Simulation summary

Formula  Symmetry  System  Method  Result
Gd2RhGa4Ge2  I4/mmm  -  DFT-r2SCAN  Ge NQCC (absolute value) 9.76 MHz; highest NQR transition frequency for Ge 1.62 MHz
ordered In$_{0.5}$Al$_{0.5}$F$_2$  No. 12  -  r2SCAN+rVV10  hole DOS mass m$_{dh}$ 2.0 m₀; effective valence band density of states (300 K) 6.9e+19 cm^-3; energy offset between the first and second valence bands 2.99 eV
Cs3Pm(PO4)2  P-3m1  -  DFT-r2SCAN  energy offset between the first and second valence bands 0.00 eV
Rb2TiSb2Se6  C2/m  -  r2SCAN+rVV10  average electron effective mass 2.80 m₀
orthorhombic AlTaO$_4$(010)/monoclinic In$_2$Ge$_2$O$_7$(010) interface  -  -  r2SCAN+rVV10 with HSE06 band edges  barrier height for holes going from AlTaO$_4$ to In$_2$Ge$_2$O$_7$ 0.512 eV; barrier height for electrons going from In$_2$Ge$_2$O$_7$ to AlTaO$_4$ 1.62 eV
CrO$_3$  No. 40  substitutional phosphorus impurity at the chromium site, in equilibrium with the phases into which the crystal would decompose  r2SCAN+rVV10 with HSE06 band edges  defect formation energy at mid-gap 1.58 eV
NiAu$_2$Sn$_4$  No. 166  -  DFT-r2SCAN  number of 3d electrons per nickel atom in filled states 8.9; barycentre of the filled part of the Ni 3d band referenced to the Fermi energy -1.86 eV; number of 5d electrons per gold atom in filled states 9.6; barycentre of the filled part of the Au 5d band referenced to the Fermi energy -5.42 eV; number of 5s electrons per tin atom in filled states 1.6; barycentre of the filled part of the Sn 5s band referenced to the Fermi energy -7.29 eV
Ag3TaSe3S  R3m  -  r2SCAN+rVV10  Ta–S nearest-neighbor distance 2.32 Å; Ta–Se nearest-neighbor distance 2.48 Å; Ag–S nearest-neighbor distance 2.51 Å